First-principles data

[r2SCAN+D3(BJ)] monoclinic Br3I5Li2Y2 (Cm): energy of mixing from LiYI4 and LiYBr4 in the P2/m structure = 5.413 meV/atom